crystal & symmetry & method & result \\
\hline
Cs$_{4}$RbF$_{5}$ & No. 87 & HSE06 & calculated band gap 7.26 eV \\
BaLa2YRu & P4/mmm & r2SCAN & atomic volume 36.4 Å³ per atom \\
Y7Co2Bi2 & Imm2 & r2SCAN & density of states at the Fermi level 0.62 per eV per atom \\
MoNi$_{3}$As$_{3}$ & No. 25 & r2SCAN+rVV10 & ΔE$_{f}$ -0.28 eV/atom \\